Computed values

CaLa3Mn4O12 [No. 6] by HSE06 => calculated gap of one spin 4.85 eV